Simulation summary

formula, space group, case, functional, remark, surface energy per unit area [J/m^2]
KCdCl3 (potassium trichlorocadmate), "Pnma, no. 62", "(001) slab, outermost layer Cl, subsurface Cd", r²SCAN+rVV10, -, 0.44
RbW2O6(01-15) surface, "R3m, no. 160", -, r²SCAN, -, 0.62
Li3NiIr5Zn(001) surface, "Amm2, no. 38", treated as non-magnetic, r²SCAN, -, 1.58
LiSiB6, Cmce, (120) surface, r²SCAN, -, 2.57
Sc2MgO(10-17) surface, "R-3m, no. 166", -, r²SCAN+rVV10, -, 1.34
A-lanthanum sesquioxide(01-11) surface, -, -, r²SCAN+rVV10, -, 0.94
CsMnH3(20-25) surface, "R-3m, no. 166", -, r²SCAN, may be polar, 0.30
TaRhGe, Pnma, (012) surface, r²SCAN, -, 2.19